First-principles data

According to GLLB-SC, alpha-dilithium oxide (remark: doubtful) has an effective mass of electrons of 0.82 m0.

At the r²SCAN+rVV10 level, corderoite (Hg₃S₂Cl₂) shows an effective mass of electrons of 0.37 m0.

At the WC level, half-Heusler TaFeSb shows an effective mass of electrons of 0.34 m0.

According to GLLB-SC, trigonal BaMg₂Bi₂ (P3̄m1, No. 164) (remark: doubtful) has an effective mass of electrons of 0.32 m0.

According to PBE+D3(BJ), tetragonal barium dioxide (external pressure of 2.5 GPa) has an effective mass of electrons of 0.54 m0.

According to GLLB-SC, tetragonal InAl₂N₃ (I4̄m2, No. 119) (-4.5% isotropic strain within the (001) plane) has an effective mass of electrons of 0.26 m0.

According to PBE+D3(BJ), 1T-stannic sulfide has an effective mass of electrons of 0.38 m0.

According to PBEsol, rhombohedral AlBAs₂ (R3m, No. 160) has an effective mass of electrons of 0.32 m0.